{"compound": "Ba1 Lu2 O2", "space_group": "I4/mmm", "method": "SevenNet-0 (machine-learned potential)", "Hill shear modulus [GPa]": 15.38, "Young's modulus E in the Hill approximation [GPa]": 41.58, "elastic stiffness coefficient c11 [GPa]": 70.28, "elastic stiffness coefficient c12 [GPa]": 52.61, "elastic stiffness coefficient c13 [GPa]": 32.66, "elastic stiffness coefficient c33 [GPa]": 55.84}
{"compound": "ordered Sc0.6Ga0.2Al0.2N", "space_group": "I4mm", "method": "DFT (PBEsol)", "Hill shear modulus [GPa]": 156.6, "Young's modulus E in the Hill approximation [GPa]": 377.9, "elastic stiffness coefficient c11 [GPa]": 445.1, "elastic stiffness coefficient c12 [GPa]": 67.33, "elastic stiffness coefficient c13 [GPa]": 132.2}